Calculated properties

1. Li3Ni4SbO8 (No. 12): r2SCAN+U magnitude of the Ni spin magnetic moment with spin-orbit coupling 1.67 μB, total spin magnetic moment with spin-orbit coupling 4.00 μB per formula unit
2. tetragonal SrC2 (No. 139), conduction-band electrons: r2SCAN with spin–orbit coupling peak τ-scaled power factor σS²/τ at 300 K 7.3 ×10¹⁰ W/(m K² s), peak τ-scaled power factor σS²/τ at 600 K 20 ×10¹⁰ W/(m K² s), peak τ-scaled power factor σS²/τ at 900 K 37 ×10¹⁰ W/(m K² s)
3. Ba2Sr2In3 (No. 166): DFT-r2SCAN average Bader volume of Ba 37.4 Å3, average Bader volume of Sr 24.1 Å3, average Bader volume of In 54.3 Å3
4. Ag2AuAlF6 (C2/m): DFT-r2SCAN average volume per atom 13.5 Å³ per atom
5. Dy2CuGe4O12 (No. 2): r2SCAN and HSE06 electronic dielectric constant 3.23, lattice contribution to the static dielectric constant 4.97, refractive index 1.80, Δn 0.071, reflectance R (hν < Eg) 0.081, electronic polarizability αe 25.5 Å³ per formula unit
6. TiAu4 (No. 87): PBEsol+DMFT largest long-lived d-shell local moment in the paramagnetic state 0.331 μB, largest instantaneous d-electron local moment 1.684 μB, effective mass enhancement 1.279
7. Ti5Co4Ir (No. 123): DFT-r2SCAN G 93.4 GPa, modulus of elasticity in tension 238 GPa, Poisson's ratio 0.28, theoretical density 8.11 g cm⁻³, inverse volume compressibility 177 GPa, elastic anisotropy (universal index) 0.00
8. Zr4CS5 (No. 12): DFT-r2SCAN C-site Vzz -0.49 ×10²¹ V/m², EFG asymmetry parameter η at the C site 0.11
9. AsSe2 (No. 5), hydrogen interstitial defect: the study of a defect in DD-RSH-CAM (with r2SCAN+rVV10's lattice and size correction) EC − ED (DD-RSH-CAM) 0.81 eV, DD-RSH-CAM acceptor transition level of the defect relative to the valence band maximum 1.06 eV, DD-RSH-CAM depth of the defect's deepest level from the nearer band edge 0.81 eV, formation energy of interstitial H⁺ with the Fermi level at the valence band maximum (DD-RSH-CAM, H2 gas reference) 0.47 eV
10. CdIn2Se4 (No. 121): DFT-r2SCAN refractive index for light polarized perpendicular to the c axis 2.620, refractive index for polarisation parallel to the c-axis 2.582
11. Cs2LiRhCl6 (No. 164): r2SCAN+rVV10 Cs 5p electron count per atom (filled states) 6.0, centre of gravity of the occupied Cs 5p states with respect to the top of the valence band -6.75 eV, Rh 4d electron count per atom (filled states) 7.6, centre of gravity of the occupied Rh 4d states with respect to the top of the valence band -2.01 eV, Cl 3p electron count per atom (filled states) 5.5, centre of gravity of the occupied Cl 3p states with respect to the top of the valence band -2.37 eV
12. normal spinel Mg2SnO4 (No. 227): DFT-r2SCAN ΔE_hull 37 meV atom⁻¹, cohesion energy 5.05 eV atom⁻¹, theoretical density 4.88 g cm⁻³, formation energy with SOC -2.471 eV atom⁻¹; vs measured: density = 4.74 g/cm³